{"compound": "YBiO2Se", "space_group": "Cmcm", "method": "r2SCAN meta-GGA", "formation energy from the elements [eV atom⁻¹]": -2.20}
{"compound": "Pt2Si (platinum silicide)", "space_group": "I4/mmm", "method": "r2SCAN meta-GGA", "electron–phonon coupling constant λ": 0.26, "relative contribution of the three lowest phonon branches to λ [%]": 72, "SC transition temperature (Tc) [K]": 0.00, "superconducting Tc from anisotropic theory [K]": 0.26, "electronic specific heat coefficient γ including electron-phonon enhancement [mJ/(K² mol of formula units)]": 2.1, "electronic density of states N(EF) for both spin directions [per eV per atom]": 0.24}